Simulation summary

formula  space group  system  functional  remark  thermopower S with 1e+18 carriers/cm³ at 900 K [μV/K]  thermopower S with 1e+19 carriers/cm³ at 900 K [μV/K]  thermopower S with 1e+20 carriers/cm³ at 900 K [μV/K]  thermopower S with 1e+21 carriers/cm³ at 900 K [μV/K]
Sr₂BiV₃O₁₁  P1̄, No. 2  p-type conduction  r2SCAN + spin-orbit coupling  The holes are so heavy that they may hop rather than move in bands, which the calculation assumes  746  547  348  144